First-principles data

| Crystal | Symmetry | Method | Remark | K/μ | Speed of sound (longitudinal) [km/s] | Shear-wave speed cs [km/s] | Average sound velocity [km/s] | ΘD [K] | Minimum lattice thermal conductivity [W/(m·K)] |
|---|---|---|---|---|---|---|---|---|---|
| LaCo4Zn8 | I4/mmm | DFT (r2SCAN) | metallic, and in good metals electrons carry most of the heat | 2.85 | 4.42 | 2.16 | 2.43 | 296 | 0.82 |
| Ho6Co2Al | Immm | DFT (r2SCAN) | metallic, and in good metals electrons carry most of the heat | 1.79 | 3.35 | 1.90 | 2.11 | 218 | 0.48 |
| FeNi2PdN | P4/mmm | DFT (r2SCAN) | metallic, and in good metals electrons carry most of the heat | 2.63 | 6.02 | 3.02 | 3.39 | 454 | 1.4 |
| Sr9Sn3N2 | P-3m1 | DFT (r2SCAN) | metallic, and in good metals electrons carry most of the heat | 1.43 | 3.87 | 2.33 | 2.57 | 243 | 0.48 |